Crystal  Symmetry  Method  Remark  Structural energy difference relative to the P4/mmm form [meV/atom]
FeAu intermetallic  R-3m  LDA  doubtful: it includes the strain energy of another functional's geometry  76.49